DFT results

## Ru-Mo compound Ru5Mo3 in P4/mmm
AM05 results
remark: doubtful
mean density of states in a window of roughly ±0.2 eV centred on E_F: 1.133 states/eV per atom

## Pt2GeSi2 in P63/mmc, on the lattice of Pt2SnSi2
GGA-PBEsol results
mean density of states in a window of roughly ±0.2 eV centred on E_F: 0.382 states/eV per atom

## NiAgIn4 in P4/mmm, at 3 GPa
HSE results
mean density of states in a window of roughly ±0.2 eV centred on E_F: 0.274 states/eV per atom

## Fe-Co-Pb compound FeCoPb in P63/mmc
WC results
mean density of states in a window of roughly ±0.2 eV centred on E_F: 1.080 states/eV per atom
spin polarization near E_F: -62.95 %
maximum spin magnetic moment on a single atom: 2.774 μ_B

## Mg-Sc-Pd compound Mg2ScPd2 in C2/m, +0.8% uniaxial deformation along [001]
MS-B86bl results
mean density of states in a window of roughly ±0.2 eV centred on E_F: 0.490 states/eV per atom
ΔE vs. the undeformed cell: 0.089 meV atom⁻¹
σ (uniaxial, tension positive): 0.162 GPa

## Ba3GeAlSn2 in Imm2
GGA-PBEsol results
mean density of states in a window of roughly ±0.2 eV centred on E_F: 0.507 states/eV per atom

## ZrTiNb2N4 in Pmmm
MVS results
mean density of states in a window of roughly ±0.2 eV centred on E_F: 0.446 states/eV per atom

## La-Lu-Zr-Ga compound LaLuZrGa2 in I-4m2
WC results
mean density of states in a window of roughly ±0.2 eV centred on E_F: 1.051 states/eV per atom